r2SCAN meta-GGA gives InZnAg$_2$S$_4$ [I$\bar{4}$, no. 82] a mean Bader basin volume (Ag) of 21.5 Å³, a mean Bader basin volume (Zn) of 13.3 Å³, a mean Bader basin volume (In) of 18.8 Å³ and a mean Bader basin volume (S) of 26.7 Å³.